Simulation summary

According to HSE, Al-vacancy-assisted migration of Al-site In in wurtzite aluminum nitride in P6₃mc, No. 186 (-3 charge state) has a barrier to migration along the (0 0 1) plane of 2.42 eV and a highest transition-state energy among solute hops of 1.16 eV.
According to r²SCAN, interstitial B diffusion in hexagonal lanthana (-1 charge state, unpaired electrons: 2) (remark: If the spin changes on the way, to 0 unpaired electrons, the barrier in r2SCAN could be as low as 1.32 eV; If the spin changes on the way, to 0 unpaired electrons, the barrier in HSE06 could be as low as 1.39 eV; this method missed its lab check) has a hopping barrier within the (0 0 1) plane of 1.61 eV.
At the r²SCAN+rVV10 on a learned potential's paths level, interstitial In diffusion in ordered InSb₀.₇₅As₀.₂₅ in P-43m, No. 215 (path: the easiest) shows a barrier height for migration of 0.82 eV.
According to RPA+ on r²SCAN's orbitals, Ti-vacancy-assisted migration of Ti-site Zr in rutile titania (-4 charge state) (remark: this method missed its lab check) has a migration energy barrier in the [0 0 1] direction of 2.17 eV.
According to r²SCAN on a learned potential's paths, interstitial Ir diffusion in TmIrSn in P-62m, No. 189 (path: the easiest) has a barrier height for migration of 0.50 eV.
According to CCSD(T) embedded in RPA+, vacancy-mediated La self-diffusion in rhombohedral LAO (-3 charge state) (remark: In 80 sites r2SCAN's value is 5.07 eV, so it may not be converged with the cell's size; r2SCAN's value in the smaller cell, where this and the later corrections are taken, differs from the larger cell's by 0.32 eV; not checked against measurements) has a migration energy for a nearest-neighbour jump of 3.79 Å of 5.18 eV.
According to r²SCAN, interstitial Cu diffusion in zircon-type ZrSiO₄ (+2 charge state, unpaired electrons: 1) (remark: this method missed its lab check) has a migration energy barrier in the [0 0 1] direction of 0.31 eV.
According to HSE, interstitial Cr diffusion in zinc-blende ZnTe in F-43m, No. 216 (+1 charge state, unpaired electrons: 5) has a barrier to long-range migration in three dimensions of 0.36 eV.
According to HSE, Pt migration by the interstitial mechanism in Sc2O3 in Ia-3 (bixbyite, charge 0) has a barrier to long-range migration in three dimensions of 1.13 eV.
At the HSE level, interstitial Cr diffusion in zinc-blende cadmium telluride (+1 charge state, unpaired electrons: 5) (remark: The lowest form's or the saddle's largest moves, in the smaller cell and then in HSE06, add up to over 0.8 Å, so HSE06's value is less sure; this method missed its lab check) shows an E_mig for diffusion in three dimensions of 0.23 eV.
According to HSE06 on a learned potential's paths, interstitial Ca diffusion in CaTa₄O₁₁ in P6₃22, No. 182 (ion charge: 2, path: the easiest) has a barrier height for migration of 1.66 eV.
According to r²SCAN, interstitial H diffusion in rhombohedral yttrium oxyfluoride (-1 charge state) (remark: this method missed its lab check) has an E_mig for diffusion in three dimensions of 1.30 eV.